{"compound": "Zr₄Te₃Se", "space_group": "Pm", "method": "r2SCAN meta-GGA", "density of states within about 0.4 eV of the Fermi level [states/eV per atom]": 0.420, "shear modulus (Hill average) [GPa]": 50.34, "Young's modulus (Hill average) [GPa]": 128.0, "highest zone-centre vibration of the computed cell [cm⁻¹]": 219.7, "Poisson's ratio (Hill average)": 0.272, "longitudinal speed of sound in a polycrystal [km/s]": 4.718}
{"compound": "fluorite-type neptunium dihydride", "method": "DFT-LDA", "remark": "not the ground state", "density of states within about 0.4 eV of the Fermi level [states/eV per atom]": 1.681, "spin polarisation near the Fermi level [%]": 78.87, "largest spin moment on one atom [μB]": 2.823}
{"compound": "AgPd₇Al₈", "space_group": "Cm", "method": "r2SCAN meta-GGA", "density of states within about 0.4 eV of the Fermi level [states/eV per atom]": 0.354}
{"compound": "Y2GeS", "space_group": "R-3m", "method": "HISS", "density of states within about 0.4 eV of the Fermi level [states/eV per atom]": 0.155}
{"compound": "Mo₂Cu₃Ni₃", "space_group": "P6̄m2", "method": "MS-B86bl", "density of states within about 0.4 eV of the Fermi level [states/eV per atom]": 1.117}
{"compound": "IrSn", "space_group": "Cmcm", "method": "r2SCAN meta-GGA", "density of states within about 0.4 eV of the Fermi level [states/eV per atom]": 0.392, "highest zone-centre vibration of the computed cell [cm⁻¹]": 202.6}
{"compound": "In₅Se₈", "space_group": "I4̄m2", "system": "neutral In-on-Se antisite defect (3-fold site), 26 atoms/cell", "method": "vdW-DF3-opt2", "density of states within about 0.4 eV of the Fermi level [states/eV per atom]": 0.181}
{"compound": "La₂RuAlO₆", "space_group": "R3̄", "method": "DFT-LDA", "density of states within about 0.4 eV of the Fermi level [states/eV per atom]": 0.449, "spin polarisation near the Fermi level [%]": -42.40, "largest spin moment on one atom [μB]": 0.697}
{"compound": "Ti₇W₅", "space_group": "Cmmm", "system": "-3% (001) biaxial strain", "method": "r2SCAN meta-GGA", "density of states within about 0.4 eV of the Fermi level [states/eV per atom]": 1.295, "energy relative to the unstrained cell [meV/atom]": 26.89, "mean in-plane stress, positive in tension [GPa]": -8.520}
{"compound": "IrPt₄Pd₃", "space_group": "C2/m", "system": "Ag substitutional on Pd (next to 4 Pd and 8 Pt), substituted fraction x = 1/12", "method": "r2SCAN+D3(BJ)-ATM", "density of states within about 0.4 eV of the Fermi level [states/eV per atom]": 1.340}
{"compound": "Si₂SbTe₂Se", "space_group": "Pm", "system": "keeping the Ge₂SbTe₂Se lattice", "method": "HSE06 hybrid DFT", "density of states within about 0.4 eV of the Fermi level [states/eV per atom]": 0.185}
{"compound": "Ta₃Si", "space_group": "I4̄", "method": "vdW-DF2", "density of states within about 0.4 eV of the Fermi level [states/eV per atom]": 0.703}
{"compound": "LaCuIn", "space_group": "P31m", "system": "Pb substitutional on In, substituted fraction x = 1/9", "method": "BEEF-vdW", "density of states within about 0.4 eV of the Fermi level [states/eV per atom]": 0.725}
{"compound": "ScMn3Ni8", "space_group": "P3m1", "system": "Cu substituting for Mn (next to 3 Mn, 12 Ni and 1 Sc), 1 in 9", "method": "DFT (PBEsol)", "density of states within about 0.4 eV of the Fermi level [states/eV per atom]": 0.940, "spin polarisation near the Fermi level [%]": -31.51, "net spin moment of the cell [μB]": 39, "largest spin moment on one atom [μB]": 3.657}
{"compound": "Sc3ZnN", "space_group": "Pm-3m", "method": "HISS", "density of states within about 0.4 eV of the Fermi level [states/eV per atom]": 0.213}
{"compound": "orthorhombic nickel monosilicide", "space_group": "Pnma", "method": "DFT (PBEsol)", "density of states within about 0.4 eV of the Fermi level [states/eV per atom]": 0.270}
{"compound": "NbAu₆Ni", "space_group": "P4/mmm", "method": "optB88-vdW", "density of states within about 0.4 eV of the Fermi level [states/eV per atom]": 1.248, "spin polarisation near the Fermi level [%]": 1.45, "largest spin moment on one atom [μB]": 0.167}
{"compound": "Na₂LiFeH₆", "space_group": "P3̄m1", "system": "ferromagnetic alignment", "method": "DFT (PBEsol)", "density of states within about 0.4 eV of the Fermi level [states/eV per atom]": 0.380, "spin polarisation near the Fermi level [%]": -99.04, "largest spin moment on one atom [μB]": 1.085}
{"compound": "tetragonal perovskite PbVO₃", "system": "N substitutional on O (1-fold site), with 4.17% nitrogen", "method": "DFT (PBEsol)", "density of states within about 0.4 eV of the Fermi level [states/eV per atom]": 0.395, "spin polarisation near the Fermi level [%]": 87.37, "net spin moment of the cell [μB]": 6.998, "largest spin moment on one atom [μB]": 0.944}
{"compound": "V₅Pd", "space_group": "P4/mmm", "method": "DFT-LDA", "density of states within about 0.4 eV of the Fermi level [states/eV per atom]": 1.208}
{"compound": "La₄BiAsPTe", "space_group": "P2/m", "method": "r2SCAN meta-GGA", "density of states within about 0.4 eV of the Fermi level [states/eV per atom]": 0.334, "energy of mixing from La4BiAs2Te and La4BiP2Te in the P2/m structure [meV/atom]": 0.177}
{"compound": "Ca₃Cd₂Al", "space_group": "P4/mmm", "method": "DFT-LDA", "density of states within about 0.4 eV of the Fermi level [states/eV per atom]": 0.556}
{"compound": "NiGeP₃", "space_group": "Cc", "system": "neutral B interstitial, 30 atoms/cell", "method": "r2SCAN meta-GGA", "density of states within about 0.4 eV of the Fermi level [states/eV per atom]": 0.303}
{"compound": "IrPtSi", "space_group": "F4̄3m", "system": "neutral Si self-interstitial, 48 atoms/cell", "method": "DFT (PBEsol)", "density of states within about 0.4 eV of the Fermi level [states/eV per atom]": 0.238}